At the DFT (r2SCAN) level, rock-salt LuTe shows a volume of the unit cell (Z = 4) of 218.1 Å³.

At the HSEsol level, SnNiIn (F-43m) shows a volume of the unit cell (Z = 4) of 226.0 Å³.

According to DFT (LDA), half-Heusler BiCoZr has a volume of the unit cell of 226.7 Å³, a number of formula units Z of 4 and a volume per atom of 18.89 Å³.

At the DFT (r2SCAN) level, Co5Ni3 (P4/mmm) shows a volume of the unit cell (8 atoms) of 85.28 Å³.

According to r²SCAN+rVV10, LiIrTe2 (P-3m1) has a volume of the unit cell (4 atoms) of 86.16 Å³.

According to DFT (PBE), Hg5Se2Te3 (Cm) has a volume of the unit cell of 686.9 Å³, a number of formula units Z of 2 and a volume per atom of 34.34 Å³.

According to DFT (r2SCAN), Ti2GeO2 (P1) has a volume of the unit cell of 912.0 Å³ and a number of atoms in the cell of 75.

According to hybrid DFT (HSE06), NiHf3N (Cmcm) has a volume of the unit cell (20 atoms) of 311.2 Å³ and a volume per atom of 15.56 Å³.

At the hybrid DFT (HSE06) level, Sn2Ag6Ca (P4/mmm) shows a volume of the unit cell of 196.3 Å³ and a number of atoms in the cell of 9.

At the vdW-DF3-opt2 level, Al2Ba3Si3 (Cmcm) shows a volume of the unit cell (32 atoms) of 868.5 Å³.

According to PET-OMat-S (machine-learned potential), PdNiAgIn2 (P3m1) has a volume of the unit cell of 93.66 Å³, a number of formula units Z of 1 and a volume per atom of 18.73 Å³.

According to hybrid DFT (HSE06), Ni4ZnO8 (R-3m) has a volume of the unit cell (hexagonal axes) of 410.7 Å³, a number of atoms in the cell of 39 and a volume per atom of 10.53 Å³.

At the DFT (PBEsol) level, V3NbO8 (P2/m) shows a volume of the unit cell of 123.5 Å³ and a number of atoms in the cell of 12.

At the PET-OMAD-S (machine-learned potential) level, Na2CaHfTe4 (P2/m) shows a volume of the unit cell (8 atoms) of 236.8 Å³.

According to DFT (r2SCAN), Mg3P2O8-III has a volume of the unit cell (52 atoms) of 564.7 Å³ and a volume per atom of 10.86 Å³.

At the DFT (LDA) level, AuBa2N (R-3m) shows a volume of the unit cell (hexagonal axes, Z = 3) of 313.0 Å³.

At the PET-MAD-S 1.6 (machine-learned potential) level, Pb2W (P6_222) shows a volume of the unit cell (9 atoms) of 199.5 Å³.

According to DFT (LDA), HFeO2 (Pmn21) has a volume of the unit cell (Z = 2) of 53.14 Å³ and a volume per atom of 6.642 Å³.

According to DFT (PBEsol), AgCuSn (I4/mmm) has a volume of the unit cell (Z = 4) of 214.0 Å³.

According to r²SCAN+D3(BJ), O (P41212) has a volume of the unit cell of 145.3 Å³ and a number of atoms in the cell of 8.

According to DFT (r2SCAN), ordered TiNiPdIn0.5Al0.5 (P-4m2) has a volume of the unit cell (8 atoms) of 116.3 Å³.

At the DFT (r2SCAN) level, CuAu-ordered AlCuS2 shows a volume of the unit cell of 73.26 Å³ and a number of formula units Z of 1.

According to r²SCAN+U, NiO (Fm-3m) has a volume of the unit cell (8 atoms) of 73.20 Å³.

At the DFT (r2SCAN) level, inverse Heusler CoFe2Si (F-43m) shows a volume of the unit cell of 172.5 Å³ and a number of formula units Z of 4.